Simulation summary

With r2SCAN+rVV10, we obtain for monoclinic thallium neptunium bromide Tl3NpBr7 [Cm] a mean electron mass of 18.00 electron masses.